When Cu₂CdSiTe₂S₂ (No. 42) is calculated with HSE06, the average distance from Te to its 4 nearest neighbors is 2.615 angstrom.